SCAN run on calcium magnesium selenide (CaMg2Se3) (P-3m1, trigonal) finished: hole eff. mass (directional harmonic avg.) = 0.437 m0
r²SCAN run on lanthanum scandium oxide (LaSc3O6) (R-3, rhombohedral) finished: hole eff. mass (directional harmonic avg.) = 2.153 m0
GLLB-SC run on xenon (Fm-3m, cubic) (remark: doubtful: the result may owe much to the strain of another method's geometry) finished: hole eff. mass (directional harmonic avg.) = 2.232 m0
LAK run on Sr2BiSbO6 (C2/m, monoclinic) finished: hole eff. mass (directional harmonic avg.) = 1.065 m0
r2SCAN+SOC run on YNaSSe (Cmmm, orthorhombic) finished: hole eff. mass (directional harmonic avg.) = 0.441 m0
r²SCAN run on CdB2TiO6 (R-3, rhombohedral) finished: hole eff. mass (directional harmonic avg.) = 1.121 m0
r2SCAN+D3(BJ) run on nitrogen (C2/c, monoclinic), at 2 GPa finished: hole eff. mass (directional harmonic avg.) = 3.467 m0
PBEsol run on Ag3VTe4 (P-43m) finished: hole eff. mass (directional harmonic avg.) = 0.416 m0, G_H = 8.62 GPa, Young's modulus (Voigt–Reuss–Hill average) = 22.83 GPa, C11 = 38.29 GPa, C12 = 13.21 GPa
mBEEF run on Pb3HgSeTe3 (Amm2, orthorhombic) finished: hole eff. mass (directional harmonic avg.) = 0.308 m0
LDA run on cubic boron phosphide finished: hole eff. mass (directional harmonic avg.) = 0.280 m0, optical transition energy (median) = 5.993 eV
PBEsol run on lithium copper selenide (LiCuSe) (F-43m, cubic) finished: hole eff. mass (directional harmonic avg.) = 0.222 m0, G_H = 33.68 GPa, Young's modulus (Voigt–Reuss–Hill average) = 86.11 GPa, C11 = 98.27 GPa, C12 = 48.10 GPa
PBEsol run on Mg4SSe2Te (C222, orthorhombic), C222 order finished: hole eff. mass (directional harmonic avg.) = 1.292 m0, energy relative to the P-4m2 ordering = -3.623 meV/atom
r²SCAN run on Sc2SnSe2S2 (Cm) finished: hole eff. mass (directional harmonic avg.) = 0.521 m0, highest zone-center phonon frequency of the computed cell = 314.1 cm^-1, alloy formation enthalpy from the C2/m parent compounds Sc2SnSe4 and Sc2SnS4 = 0.375 meV/atom
r2SCAN+D3(BJ) run on C4H7I2NS2 (Cc, monoclinic), at 10 GPa finished: hole eff. mass (directional harmonic avg.) = 1.524 m0
AM05 run on LiZnSbO4 (I-4, tetragonal) finished: hole eff. mass (directional harmonic avg.) = 3.986 m0
LDA run on Rb2InGaAs2O (Cm) (remark: doubtful) finished: hole eff. mass (directional harmonic avg.) = 0.297 m0
r2SCAN+D3(BJ) run on AtBr2F (Cmc21, orthorhombic) finished: hole eff. mass (directional harmonic avg.) = 1.702 m0
PBEsol run on GaAlPSb (P2221, orthorhombic) finished: hole eff. mass (directional harmonic avg.) = 0.151 m0, G_H = 37.10 GPa, Young's modulus (Voigt–Reuss–Hill average) = 93.71 GPa, highest zone-center phonon frequency of the computed cell = 383.6 cm^-1, Poisson's ratio (Hill) = 0.263, Vickers hardness H_V from an empirical formula = 5.602 GPa
rev-vdW-DF2 run on tungsten molybdenum telluride (WMoTe4) (Amm2, orthorhombic) (remark: doubtful) finished: hole eff. mass (directional harmonic avg.) = 1.680 m0
PBEsol run on CdHgZn2Te4 (Pm) finished: hole eff. mass (directional harmonic avg.) = 0.106 m0
rVV10 run on C6H6BIO2 (P-1, triclinic), at 0.5 GPa (remark: doubtful) finished: hole eff. mass (directional harmonic avg.) = 3.033 m0
PBEsol run on hafnium zirconium oxide (Hf3ZrO8) (R-3m, rhombohedral), at 10 GPa finished: hole eff. mass (directional harmonic avg.) = 0.702 m0
TASK run on Ga2ZnSnN4 (Pm) finished: hole eff. mass (directional harmonic avg.) = 0.460 m0
BLYP run on AgBGe4N4 (P-43m, cubic) finished: hole eff. mass (directional harmonic avg.) = 1.148 m0